orthorhombic ZnInON (Pca2_1, No. 29) by r2SCAN => phonon contribution to the entropy (T = 50 K) 7.6 J/(mol K), phonon contribution to the entropy (T = 100 K) 26.4 J/(mol K), phonon contribution to the entropy (T = 200 K) 61.6 J/(mol K), phonon contribution to the entropy (T = 298 K) 90.4 J/(mol K), phonon contribution to the entropy (T = 600 K) 151.6 J/(mol K), phonon contribution to the entropy (T = 1000 K) 200.4 J/(mol K)
C12H12Ag2CoN8 (P-421c) by r2SCAN+rVV10 => phonon contribution to the entropy (T = 50 K) 52 J/(mol K), phonon contribution to the entropy (T = 100 K) 144 J/(mol K), phonon contribution to the entropy (T = 200 K) 294 J/(mol K), phonon contribution to the entropy (T = 298 K) 416 J/(mol K), phonon contribution to the entropy (T = 600 K) 738 J/(mol K), phonon contribution to the entropy (T = 1000 K) 1064 J/(mol K)
double perovskite Ba2GdNbO6 (I4/m, No. 87) by r2SCAN => phonon contribution to the entropy (T = 50 K) 29 J/(mol K), phonon contribution to the entropy (T = 100 K) 89 J/(mol K), phonon contribution to the entropy (T = 200 K) 193 J/(mol K), phonon contribution to the entropy (T = 298 K) 271 J/(mol K), phonon contribution to the entropy (T = 600 K) 430 J/(mol K), phonon contribution to the entropy (T = 1000 K) 553 J/(mol K)
orthorhombic Cu2Sc2O5 (Pna2_1, No. 33) by r2SCAN => phonon contribution to the entropy (T = 50 K) 8.1 J/(mol K), phonon contribution to the entropy (T = 100 K) 36.0 J/(mol K), phonon contribution to the entropy (T = 200 K) 105.3 J/(mol K), phonon contribution to the entropy (T = 298 K) 169.2 J/(mol K), phonon contribution to the entropy (T = 600 K) 306.0 J/(mol K), phonon contribution to the entropy (T = 1000 K) 415.8 J/(mol K)
tetragonal SrNi2Ge2 (I4/mmm, No. 139) by r2SCAN => phonon contribution to the entropy (T = 50 K) 25.0 J/(mol K), phonon contribution to the entropy (T = 100 K) 68.5 J/(mol K), phonon contribution to the entropy (T = 200 K) 137.5 J/(mol K), phonon contribution to the entropy (T = 298 K) 183.0 J/(mol K), phonon contribution to the entropy (T = 600 K) 268.0 J/(mol K), phonon contribution to the entropy (T = 1000 K) 331.0 J/(mol K)
orthorhombic LaCuO3 (Ama2, No. 40) by r2SCAN => phonon contribution to the entropy (T = 50 K) 7.0 J/(mol K), phonon contribution to the entropy (T = 100 K) 26.5 J/(mol K), phonon contribution to the entropy (T = 200 K) 68.5 J/(mol K), phonon contribution to the entropy (T = 298 K) 104.5 J/(mol K), phonon contribution to the entropy (T = 600 K) 181.0 J/(mol K), phonon contribution to the entropy (T = 1000 K) 242.0 J/(mol K)
SmOF (Pnma) by r2SCAN => phonon contribution to the entropy (T = 50 K) 6.0 J/(mol K), phonon contribution to the entropy (T = 100 K) 21.0 J/(mol K), phonon contribution to the entropy (T = 200 K) 51.0 J/(mol K), phonon contribution to the entropy (T = 298 K) 74.4 J/(mol K), phonon contribution to the entropy (T = 600 K) 121.8 J/(mol K), phonon contribution to the entropy (T = 1000 K) 159.0 J/(mol K)
tetragonal Mn2FeGe5 (P-4n2, No. 118) by r2SCAN => phonon contribution to the entropy (T = 50 K) 20.8 J/(mol K), phonon contribution to the entropy (T = 100 K) 77.6 J/(mol K), phonon contribution to the entropy (T = 200 K) 180.0 J/(mol K), phonon contribution to the entropy (T = 298 K) 252.0 J/(mol K), phonon contribution to the entropy (T = 600 K) 386.4 J/(mol K), phonon contribution to the entropy (T = 1000 K) 487.2 J/(mol K)
spinel MgGa2O4 (Fd-3m, No. 227) by r2SCAN => phonon contribution to the entropy (T = 50 K) 3.5 J/(mol K), phonon contribution to the entropy (T = 100 K) 18.9 J/(mol K), phonon contribution to the entropy (T = 200 K) 64.4 J/(mol K), phonon contribution to the entropy (T = 298 K) 109.9 J/(mol K), phonon contribution to the entropy (T = 600 K) 212.8 J/(mol K), phonon contribution to the entropy (T = 1000 K) 297.5 J/(mol K)
tetragonal K3FeO2 (P4_12_12, No. 92) by r2SCAN => phonon contribution to the entropy (T = 50 K) 30.6 J/(mol K), phonon contribution to the entropy (T = 100 K) 84.0 J/(mol K), phonon contribution to the entropy (T = 200 K) 162.6 J/(mol K), phonon contribution to the entropy (T = 298 K) 214.8 J/(mol K), phonon contribution to the entropy (T = 600 K) 313.2 J/(mol K), phonon contribution to the entropy (T = 1000 K) 388.2 J/(mol K)
monoclinic Ag5Cr2F12 (C2/m, No. 12) by r2SCAN+U => phonon contribution to the entropy (T = 50 K) 86 J/(mol K), phonon contribution to the entropy (T = 100 K) 215 J/(mol K), phonon contribution to the entropy (T = 200 K) 428 J/(mol K), phonon contribution to the entropy (T = 298 K) 583 J/(mol K), phonon contribution to the entropy (T = 600 K) 891 J/(mol K), phonon contribution to the entropy (T = 1000 K) 1127 J/(mol K)
cubic SnSe2 (Fd-3m, No. 227) by r2SCAN+rVV10 => phonon contribution to the entropy (T = 50 K) 15.3 J/(mol K), phonon contribution to the entropy (T = 100 K) 43.8 J/(mol K), phonon contribution to the entropy (T = 200 K) 87.0 J/(mol K), phonon contribution to the entropy (T = 298 K) 114.9 J/(mol K), phonon contribution to the entropy (T = 600 K) 166.2 J/(mol K), phonon contribution to the entropy (T = 1000 K) 204.0 J/(mol K) [experimental value: SnSe2 (P-3m1): standard entropy = 118 J/(mol K) (298 K)]